Calculated properties

compound	space group	theory	reflectivity for light of wavelength 450 nm [%]	reflectivity for light of wavelength 550 nm [%]	reflectivity for light of wavelength 633 nm [%]	reflectivity for light of wavelength 650 nm [%]
Ca₂ZnAl	P4/mmm, #123	DFT-r2SCAN	59	56	52	53